sodium bismuthate (NaBiO₃) (Pn3̄); r2SCAN; unit cell volume 916.2 Å³; number of formula units Z 12; volume per atom 15.27 Å³
HHfIO (R3̄m); HSE06+D3(BJ); unit cell volume (hexagonal axes, 24 atoms) 358.5 Å³; volume per atom 14.94 Å³
Ni₂RhTe₄ (Imma); r2SCAN; unit cell volume 624.4 Å³; number of formula units Z 4
Cu2CaCl4 (P-42m); PBEsol; volume of the unit cell (7 atoms) 168.2 Å³
BiNZr₃ (Pm3̄m); r2SCAN; volume of the conventional unit cell 94.25 Å³; number of atoms in the cell 5; volume per atom 18.85 Å³
OSeW (Imm2); r2SCAN+rVV10; cell volume (36 atoms) 592.2 Å³
Ag₃F₃O₃Te (R3); SevenNet-0 (machine-learned potential) (remark: doubtful: it relaxed to a cell whose proportions differ from the given one's by over 8%); conventional cell volume (hexagonal axes) 464.4 Å³; number of formula units Z 3
Al₄AsB₂Sb₅ (P3m1); PET-OMAD-S (machine-learned potential); conventional cell volume 289.9 Å³; number of atoms in the cell 12